Mg24CrV5O30 in P-1 by r2SCAN+U => unit cell volume (Z = 1) 570.0 Å³, volume per atom 9.500 Å³
rhombohedral ordered Mg₀.₂₅Zn₀.₇₅CN₂ in R3̄m by PBEsol => unit cell volume (hexagonal axes, 48 atoms) 507.4 Å³, volume per atom 10.57 Å³
rhombohedral Ni₃Co₂Si₁₀ in R3̄m by MACE-MPA-0 (machine-learned potential) => unit cell volume (hexagonal axes, 45 atoms) 595.9 Å³
rhombohedral Mo₃GaO₆ in R3̄m by r²SCAN => unit cell volume (hexagonal axes, 30 atoms) 387.0 Å³
trigonal ScKS₂ in P3̄m1 by PBEsol => unit cell volume 90.40 Å³, number of formula units Z 1, volume per atom 22.60 Å³
cubic Al₂OsNi in Fm3̄m by r²SCAN => unit cell volume (Z = 4) 203.0 Å³, volume per atom 12.69 Å³
orthorhombic KGe₃As₃ in Pnma by r2SCAN+rVV10 => unit cell volume (28 atoms) 709.2 Å³
tetragonal SnAg₂Te₂ in P4/nmm by HSEsol => unit cell volume (10 atoms) 253.4 Å³
bismuthinite (Bi₂S₃) by SCAN => unit cell volume 514.0 Å³, number of atoms in the cell 20
SiP2O7 in P63/m by SevenNet-0 (machine-learned potential) => unit cell volume (Z = 2) 239.9 Å³
trigonal Se in P3₂21 by r2SCAN+rVV10 => unit cell volume 80.52 Å³, number of atoms in the cell 3
hexagonal PtRu in P6̄m2 by PBEsol => unit cell volume (2 atoms) 28.42 Å³
hexagonal Zn₃PdPt₂Zr₃ in P6̄2m by r²SCAN => unit cell volume 156.0 Å³, number of atoms in the cell 9
orthorhombic ordered Sr₂.₅Ca₀.₅Sn₅ in Amm2 by PBEsol => unit cell volume 950.4 Å³, number of atoms in the cell 32
rhombohedral Ga₂FeTe₅ in R3̄m by r2SCAN+rVV10 => unit cell volume (hexagonal axes, Z = 3) 628.8 Å³
FeGa in Cmcm by r²SCAN (remark: not the ground state) => unit cell volume 105.8 Å³, number of atoms in the cell 8